DFT results

According to DFT (r2SCAN), Sc2Rh4ZnGa in P4/mmm, No. 123 has an enthalpy of formation of -0.94 eV atom⁻¹.
According to HISS+SOC, Cs2HgClBr3(100) surface in Immm, No. 71 (t_film = 13.6 Å) has a surface electron affinity (EA) of 3.74 eV.
At the DFT (r2SCAN) level, Ti4TaIr5 in P4/mmm, No. 123 shows a CIELAB lightness L* of 79, an a* (CIELAB colour) of -1, a yellowness (b*) of -3 and a C* of 3.
According to DFT (r2SCAN), Ba3Rh4Ge4 in I-43m, No. 217 has a real part of the dielectric constant at a wavelength of 633 nm of 2.2 and an imaginary part of the dielectric function at 633 nm of 13.
According to r2SCAN+rVV10 with HSE06 band edges, orthorhombic AlInN2 (110) [wurtzite (10-10)] on top of tetragonal bismuth oxyiodide (001) has a band offset VBM(AlInN2) − VBM(BiOI) of 1.22 eV.
At the r2SCAN+U shifted to the HSE06 gap level, MgGa2VO6 in P1, No. 1 shows a refractive index in the long-wavelength limit of 2.03, a high-frequency relative permittivity of 4.13, an index of refraction n for 589 nm light of 2.09, a double refraction at long wavelengths of 0.124, an optical anisotropy Δn (589 nm) of 0.141 and an Abbe number (ν_d) of 22.
At the DFT (r2SCAN) level, Sn substituting for Zr (8-fold site) in Zr3GeO8 in I-42m (1 in 12) shows a substitution energy of 6.55 eV.
At the DFT (r2SCAN) level, Zr3Cu4Si4 in Immm, No. 71 shows a real part of the dielectric constant at a wavelength of 633 nm of 12 and an imaginary part of the dielectric function at 633 nm of 20.
According to DFT (PBEsol), a neutral Mo monovacancy (site 2 of 2) in TaWMo2C4 in P3m1, No. 156 (simulation box of 32 atoms) has a density of states within about 0.4 eV of the Fermi energy of 0.339 states/eV per atom.
According to DFT (r2SCAN), Y3PdN in Cmcm, No. 63 has an Y 4d projected DOS at the Fermi level (states/eV per Y atom) of 0.73, a Pd 4d projected DOS at the Fermi level (states/eV per Pd atom) of 0.14 and a N 2p projected DOS at the Fermi level (states/eV per N atom) of 0.080.
According to DFT (r2SCAN), ZrFeIrAl in F-43m, No. 216 has a constant-volume specific heat (Cv, 298 K) of 0.247 J/g·K.
According to DFT (r2SCAN), Nb2VMn3 in P4/mmm (+3% biaxial strain in the (110) plane, other dimensions held) has an average nearest-neighbor distance of 2.600 Å, a shortest Mn nearest-neighbour distance of 2.557 Å and a longest Mn bond length in the first coordination shell of 3.185 Å.
At the DFT (r2SCAN) level, RaSc(BO3)F2 in P-62c shows a shear modulus of elasticity of 31 GPa and a modulus of elasticity of 81 GPa.
At the r2SCAN+rVV10 level, Ni(001) on YPO4(100) (zircon structure) shows an interfacial separation of 1.94 Å.
At the r2SCAN and r2SCAN+rVV10 level, SrSe3 in P-421m, No. 113 shows a n_o of 2.838 and a n (E ∥ c) of 2.816.
At the DFT (r2SCAN) level, MoNi2Au in P4/mmm shows a nearest-neighbour Mo–Ni distance of 2.59 Å and a d_NN(Au–Au) of 2.69 Å.